- Na2LiNiH6 [#225]: MACE-MPA-0 (machine-learned potential) unit cell volume (40 atoms) 367.6 Å³
- NdRu2B2 [#70]: DFT (r2SCAN) unit cell volume 592.0 Å³, number of formula units Z 8, volume per atom 14.80 Å³
- V2CO [#187]: DFT (PBE) unit cell volume (4 atoms) 36.51 Å³
- FeVF6 [#148]: r²SCAN+U unit cell volume (hexagonal axes) 300.2 Å³, number of formula units Z 3
- Ag2Sb2MnS6 [#12]: DFT (PBEsol) unit cell volume (22 atoms) 442.6 Å³
- Nb2W3Mo [#65]: DFT (r2SCAN) unit cell volume 394.8 Å³, number of atoms in the cell 24
- ZrSi3O8 [#10]: DFT (r2SCAN) unit cell volume (Z = 1) 107.8 Å³
- CuCrF6 [#2]: r²SCAN+U unit cell volume (8 atoms) 93.84 Å³
- Lu2SSeH2 [#164]: SCAN unit cell volume 87.59 Å³, number of formula units Z 1, volume per atom 14.60 Å³
- vanadium monoxide [#221]: DFT (r2SCAN) unit cell volume (6 atoms) 58.96 Å³
- Co2Ni8Ir [#12]: DFT (r2SCAN) unit cell volume (22 atoms) 241.3 Å³
- MgHg3Ge2Se8 [#5]: DFT (PBE) unit cell volume 781.9 Å³, number of atoms in the cell 28, volume per atom 27.93 Å³